Computed values

At the r2SCAN level, BaMgF6 (space group C2/m) shows a 5p-projected electron count per Ba site in the occupied bands of 6.0, a VBM-referenced center of mass of the occupied Ba 5p partial DOS of -8.06 eV, a 2p-projected electron count per F site in the occupied bands of 5.6 and a VBM-referenced center of mass of the occupied F 2p partial DOS of -1.44 eV. According to r2SCAN, CsGa3(SeO3)2F6 (space group P63mc) has a 4p-projected electron count per Se site in the occupied bands of 2.1, a VBM-referenced center of mass of the occupied Se 4p partial DOS of -3.92 eV, a 2p-projected electron count per O site in the occupied bands of 4.9, a VBM-referenced center of mass of the occupied O 2p partial DOS of -1.95 eV, a 2p-projected electron count per F site in the occupied bands of 5.6 and a VBM-referenced center of mass of the occupied F 2p partial DOS of -3.29 eV. According to r2SCAN, La5Ag2Al (space group I4/mcm) has a 3p-projected electron count per Al site in the occupied bands of 2.2 and a band center ε_3p − EF of occupied Al states of -1.21 eV. According to r²SCAN+rVV10, Pr5Bi3 (space group P63/mcm) has a 5d-projected electron count per Pr site in the occupied bands of 2.2, a band center ε_5d − EF of occupied Pr states of -1.56 eV, a 6s-projected electron count per Bi site in the occupied bands of 1.6, a band center ε_6s − EF of occupied Bi states of -11.02 eV, a 6p-projected electron count per Bi site in the occupied bands of 3.6 and a band center ε_6p − EF of occupied Bi states of -2.61 eV. At the r2SCAN level, Tm5Ir3 (space group P4/ncc) shows a 5d-projected electron count per Tm site in the occupied bands of 2.0, a band center ε_5d − EF of occupied Tm states of -2.67 eV, a 5d-projected electron count per Ir site in the occupied bands of 8.1 and a band center ε_5d − EF of occupied Ir states of -2.82 eV. According to r2SCAN, Sr2Zn2Ga (space group C2/m) has a 3d-projected electron count per Zn site in the occupied bands of 10, a band center ε_3d − EF of occupied Zn states of -7.23 eV, a 4s-projected electron count per Ga site in the occupied bands of 1.7, a band center ε_4s − EF of occupied Ga states of -5.89 eV, a 4p-projected electron count per Ga site in the occupied bands of 3.5 and a band center ε_4p − EF of occupied Ga states of -1.62 eV. According to r2SCAN, Sr3RuN3 (space group P63/m) has a 4d-projected electron count per Ru site in the occupied bands of 6.3, a band center ε_4d − EF of occupied Ru states of -4.46 eV, a 2p-projected electron count per N site in the occupied bands of 4.4 and a band center ε_2p − EF of occupied N states of -3.94 eV. At the r2SCAN level, HfZr2NiRh2Al3 (space group Amm2) shows a 5d-projected electron count per Hf site in the occupied bands of 2.9, a band center ε_5d − EF of occupied Hf states of -2.66 eV, a 4d-projected electron count per Zr site in the occupied bands of 3.0, a band center ε_4d − EF of occupied Zr states of -2.49 eV, a 3d-projected electron count per Ni site in the occupied bands of 8.9 and a band center ε_3d − EF of occupied Ni states of -2.30 eV.